Calculated properties

[r2SCAN] Mg2TaRh5B2 [P4/mbm, #127]: formation enthalpy = -0.61 eV per atom
[r2SCAN+rVV10] RbCl (100) on a SrH2 (001) substrate, coincidence cell 2: interface separation energy = 0.394 J/m², shortest distance across the interface = 2.72 Å, interface dipole (ID) = -0.588 eV
[r2SCAN] Gd6As2P3Te [C2/m, #12]: bulk modulus K = 80 GPa
[HSE12s] Sr2BeP2 [Cmc21] (remark: doubtful): computed lowest direct bandgap = 1.256 eV